Task: estimate the r2SCAN+rVV10 result for Al1 Cu1 In1 Te4 (space group P2221).
Answer: volume of the conventional unit cell (56 atoms) 1760 Å³ and volume per atom 31.43 Å³

Q: What does r²SCAN give for LaBC5 (space group I41md)?
A: The unit cell volume (28 atoms) is 295.7 Å³.

Q: What does r²SCAN give for Hg2 Mg2 Sr1 (space group I4/mmm)?
A: The unit cell volume is 263.3 Å³, the number of atoms in the cell is 10 and the volume per atom is 26.33 Å³.

Q: What does r²SCAN give for ErScNi (space group I41/amd)?
A: The cell volume V (48 atoms) is 955.2 Å³ and the volume per atom is 19.90 Å³.

Q: What does HSE06 give for Au2 Ba1 Te4 Ti1 (space group I222)?
A: The cell volume (Z = 2) is 545.2 Å³.

Q: What does PBE give for Ba5Pb3O (space group I4/mcm)?
A: The volume of the conventional unit cell is 1449 Å³ and the number of atoms in the cell is 36.

Q: What does PET-OMat-S (machine-learned potential) give for Al2BP3 (space group P3m1)?
A: The volume of the conventional unit cell is 106.8 Å³ and the number of formula units Z is 1.

Q: What does r²SCAN give for B3 Ni1 V3 (space group Cmcm)?
A: The unit cell volume (28 atoms) is 257.3 Å³.

Q: What does r2SCAN+rVV10 give for C5H4ClNO3S (space group P21/c)?
A: The cell volume (60 atoms) is 637.2 Å³ and the volume per atom is 10.62 Å³.

Q: What does PBE give for rock-salt cesium chloride?
A: The cell volume is 354.0 Å³ and the number of atoms in the cell is 8.

Task: estimate the PBE result for Cs2 Sb4 Zn1 (space group I-42d).
Answer: cell volume V 1098 Å³ and number of atoms in the cell 28

Task: estimate the PBE result for SnS2O7 (space group Cc).
Answer: cell volume 716.4 Å³ and number of atoms in the cell 40